DFT results

Within r2SCAN, tetragonal Mn$_3$Ni$_{12}$Cu [P4/mmm, no. 123] is found to have a ΔE$_{hull}$ of 17 meV atom⁻¹, an atomization energy per atom of 4.47 eV atom⁻¹, a N(E$_F$) of 0.63 per eV per atom, an unenhanced Sommerfeld coefficient γ of 23.8 mJ/(mol K²) and a ρ of 8.77 g/cm^3.
tetragonal Ca$_2$MgAu$_3$Al$_4$ [P$\bar{4}$m2, no. 115] was studied in r2SCAN, where its ΔE$_{hull}$ equals 62 meV atom⁻¹, its atomization energy per atom equals 3.62 eV atom⁻¹, its N(E$_F$) equals 0.48 per eV per atom, its unenhanced Sommerfeld coefficient γ equals 11.2 mJ/(mol K²), its ρ equals 6.50 g/cm^3 and its spin-orbit-corrected formation energy per atom equals -0.601 eV atom⁻¹.